First-principles data

Zn2SSe [P3m1] was studied in PBEsol, where its cell volume (12 atoms) equals 248.7 Å³ and its volume per atom equals 20.73 Å³.
Sc5AsTe5 [C2/m] was studied in r2SCAN, where its cell volume V (Z = 2) equals 581.2 Å³.